Simulation summary

Crystal; Space group; Theory; Remark; Result
orthorhombic ordered NiAs0.75Sb0.25; Pmm2, No. 25; PBE; -; conventional cell volume (8 atoms) 122.7 Å³
hexagonal NaAlNH; P6_3mc, No. 186; r2SCAN; -; "conventional cell volume 90.16 Å³; number of formula units Z 2; volume per atom 11.27 Å³"
rhombohedral Al4C3; -; r2SCAN; -; "conventional cell volume (hexagonal axes, Z = 3) 240.7 Å³; volume per atom 11.46 Å³"
chi-WCo3; -; r2SCAN; -; conventional cell volume (8 atoms) 92.00 Å³
orthorhombic MnFe4Pt3Pd4; Pmmm, No. 47; r2SCAN; not the ground state; "conventional cell volume 171.2 Å³; number of formula units Z 1; volume per atom 14.27 Å³"
tetragonal Sr2SnRuO6; I4/m, No. 87; SevenNet-0 (machine-learned potential); -; "conventional cell volume 265.5 Å³; number of atoms in the cell 20"
monoclinic V2Mn2O5F7; C2, No. 5; PBE+U; -; "conventional cell volume (32 atoms) 408.6 Å³; volume per atom 12.77 Å³"
tetragonal La4SnSeS2; I-4m2, No. 119; PET-OMat-S (machine-learned potential); -; "conventional cell volume 461.7 Å³; number of atoms in the cell 16; volume per atom 28.86 Å³"
tetragonal ZrTi3Ge2; I4mm, No. 107; r²SCAN+D3(BJ)-ATM; -; "conventional cell volume 203.8 Å³; number of formula units Z 2; volume per atom 16.98 Å³"
HfTa; Cmmm; PBE; -; "conventional cell volume (Z = 2) 80.30 Å³; volume per atom 20.08 Å³"
hexagonal ZnS; -; r²SCANh; -; "conventional cell volume 78.40 Å³; number of atoms in the cell 4; volume per atom 19.60 Å³"
grattarolaite (Fe3PO7); R3m, No. 160; r2SCAN; not the ground state; conventional cell volume (hexagonal axes, 33 atoms) 387.8 Å³
beta-PtI2; -; PET-OMAD-S (machine-learned potential); -; conventional cell volume (Z = 4) 377.7 Å³
cubic PbRuO3; Pm-3m, No. 221; PBE; -; "conventional cell volume 63.57 Å³; number of atoms in the cell 5"
perovskite InCrO3; -; HSE06; not the ground state; "conventional cell volume 208.8 Å³; number of formula units Z 4"
hexagonal MgGa; P-6m2, No. 187; WC; -; conventional cell volume (Z = 1) 38.76 Å³
HfZr3Sb2As2; P3m1; HSEsol; -; "conventional cell volume 171.3 Å³; number of atoms in the cell 8"
monoclinic Rb2PmDySe4; P2/m, No. 10; r²SCAN+rVV10; -; "conventional cell volume 246.9 Å³; number of atoms in the cell 8"
tetragonal Sr2AuZn4Ga3; P-4m2, No. 115; r2SCAN; -; conventional cell volume (10 atoms) 204.4 Å³
tetragonal ordered Ba3Si0.5Ge0.5O; I-42m, No. 121; r2SCAN; -; conventional cell volume (20 atoms) 616.8 Å³
trigonal TaB6; P-3m1, No. 164; r2SCAN; -; "conventional cell volume 287.4 Å³; number of formula units Z 5"
trigonal Cd2Al4Cr6Te15; P31m, No. 157; r²SCAN+rVV10; -; conventional cell volume (Z = 1) 781.1 Å³
monoclinic BaGa2As2; P2_1/c, No. 14; r²SCAN+rVV10; -; "conventional cell volume (20 atoms) 509.4 Å³; volume per atom 25.47 Å³"
cubic ordered K0.25Li1.75O; P-43m, No. 215; PBE; -; conventional cell volume (12 atoms) 123.0 Å³